Simulation summary

Formula	Space group	System	Theory	Remark	Result
cuprite Cu2O	-	N_{i} diffusion, singly positive, unpaired electrons: 2	RPA+ on HSE06's orbitals	In earlier runs, with structures that HSE06 relaxed itself, its barrier was 1.04 eV, so r2SCAN's may not suit this or the later methods; The program warned of lost_moment; this method missed its lab check	migration barrier (in all three dimensions) 0.88 eV
CN2Zn	#122	Zn diffusion via vacancies, ion charge: 2, path: the easiest	HSE06 on a learned potential's paths	-	migration barrier 0.67 eV
rhombohedral LiO3Ta	-	Mn_{i} diffusion, doubly positive, unpaired electrons: 5	r2SCAN	-	migration barrier (in all three dimensions) 2.41 eV
ilmenite-type NiO3Ti	-	O diffusion via vacancies, ion charge: -2, path: the easiest	HSE06 on a learned potential's paths	-	migration barrier 0.89 eV
wurtzite OZn	-	Pd_{i} diffusion, singly positive, unpaired electrons: 1	r2SCAN	-	migration barrier (within the (0 0 1) plane) 0.48 eV; upper bound on the migration barrier (in all three dimensions) 0.58 eV
tetragonal O3SrTi	-	N_{i} diffusion, triply positive	r2SCAN	-	migration barrier (within the (0 0 1) plane) 0.32 eV; upper bound on the migration barrier (in all three dimensions) 0.35 eV
Mg6PdO8 (magnesium palladium oxide)	#225	Mg_{i} diffusion, ion charge: 2, path: the easiest	HSE06 on a learned potential's paths	-	migration barrier 2.31 eV
rocksalt INa	-	Na diffusion via vacancies, singly negative	r2SCAN	-	migration barrier (one hop, over the shortest distance, 4.57 Å) 0.52 eV
bixbyite In2O3	-	O-vacancy-assisted migration of O-site S, doubly positive	RPA+ on r²SCAN's orbitals	this method missed its lab check	migration barrier (in all three dimensions) 2.45 eV
CaF2	-	N migration by the interstitial mechanism, fluorite-type, charge -1, unpaired electrons: 2	RPA+ on r²SCAN's orbitals	this method missed its lab check	migration barrier (in all three dimensions) 0.65 eV
4H-CSi	-	Si-vacancy-assisted migration of Si-site Ge, doubly negative, unpaired electrons: 2	RPA+ on r²SCAN's orbitals	r2SCAN's gap at that k-point is only 0.39 eV in one structure, and the RPA is unsure at small gaps; The program warned of lost_moment; this method missed its lab check	migration barrier (within the (0 0 1) plane) 3.04 eV
zincblende AsGa	-	Br_{i} diffusion, singly negative	RPA+ on r²SCAN's orbitals	not checked against measurements	migration barrier (in all three dimensions) 0.84 eV